## dhcp Pd [P63/mmc]
r²SCAN+SOC results
MCA constant: -1.37 MJ/m³
magneto-crystalline anisotropy energy E_MCA: -0.13 meV per magnetic atom
spin magnetisation: 0.34 T

## Mn2Cs3Br7 [I4/mmm, no. 139]
r²SCAN+SOC results
MCA constant: -0.012 MJ/m³
magneto-crystalline anisotropy energy E_MCA: -0.015 meV per magnetic atom

## PtNi2V [I-4m2, no. 119]
r²SCAN+SOC results
MCA constant: 0.21 MJ/m³
magneto-crystalline anisotropy energy E_MCA: 0.065 meV per magnetic atom

## Pd9FeSc2 [P4/mmm, no. 123]
r²SCAN+SOC results
MCA constant: -0.089 MJ/m³
magneto-crystalline anisotropy energy E_MCA: -0.10 meV per magnetic atom
spin magnetisation: 0.29 T

## Co15Mn2Sc2 [R-3m, no. 166]
r²SCAN+SOC results
MCA constant: 0.82 MJ/m³
magneto-crystalline anisotropy energy E_MCA: 0.071 meV per magnetic atom
magnetic anisotropy field H_K: 1.3 T
hardness parameter κ: 0.65
BH_max limit: 481 kJ/m³
spin magnetisation: 1.55 T

## Ir2MnNb [P4/mmm, no. 123]
r²SCAN+SOC results
MCA constant: 5.93 MJ/m³
magneto-crystalline anisotropy energy E_MCA: 2.2 meV per magnetic atom

## MnRb2Cl6 [Fm-3m, no. 225]
r²SCAN+SOC results
MCA constant: -0.0072 MJ/m³
magneto-crystalline anisotropy energy E_MCA: -0.010 meV per magnetic atom

## FeVSc [Imma, no. 74]
r²SCAN+SOC results
MCA constant: 0.17 MJ/m³
magneto-crystalline anisotropy energy E_MCA: 0.025 meV per magnetic atom

## FeLaC2 [Cc, no. 9]
r²SCAN+SOC results
MCA constant: 0.18 MJ/m³
magneto-crystalline anisotropy energy E_MCA: 0.064 meV per magnetic atom

## GaFeNb4 [P4/mcc, no. 124]
r²SCAN+SOC results
MCA constant: -0.35 MJ/m³
magneto-crystalline anisotropy energy E_MCA: -0.22 meV per magnetic atom

## Ir3Fe [Cmmm, no. 65]
r²SCAN+SOC results
MCA constant: 2.81 MJ/m³
magneto-crystalline anisotropy energy E_MCA: 0.97 meV per magnetic atom

## CuMnCaC [P4/nmm, no. 129]
r²SCAN+SOC results
MCA constant: 1.13 MJ/m³
magneto-crystalline anisotropy energy E_MCA: 0.42 meV per magnetic atom
magnetic anisotropy field H_K: 7.1 T
hardness parameter κ: 2.99
BH_max limit: 32 kJ/m³
spin magnetisation: 0.40 T

## Co5Mn [Cmmm, no. 65]
r²SCAN+SOC results
MCA constant: 1.34 MJ/m³
magneto-crystalline anisotropy energy E_MCA: 0.094 meV per magnetic atom
magnetic anisotropy field H_K: 1.6 T
hardness parameter κ: 0.61
BH_max limit: 904 kJ/m³
spin magnetisation: 2.13 T

## Al3FeHf2 [P63/mmc, no. 194]
r²SCAN+SOC results
MCA constant: -4.11 MJ/m³
magneto-crystalline anisotropy energy E_MCA: -2.5 meV per magnetic atom

## AuPdMn2 [Pmmm, no. 47]
r²SCAN+SOC results
MCA constant: 0.66 MJ/m³
magneto-crystalline anisotropy energy E_MCA: 0.13 meV per magnetic atom

## RhFe2 [Cmmm, no. 65]
r²SCAN+SOC results
MCA constant: 0.46 MJ/m³
magneto-crystalline anisotropy energy E_MCA: 0.056 meV per magnetic atom
magnetic anisotropy field H_K: 0.55 T
hardness parameter κ: 0.36
BH_max limit: 686 kJ/m³
spin magnetisation: 2.11 T

## Ga2Mn6N [P4/mmm, no. 123]
r²SCAN+SOC results
MCA constant: -0.74 MJ/m³
magneto-crystalline anisotropy energy E_MCA: -0.095 meV per magnetic atom
spin magnetisation: 0.72 T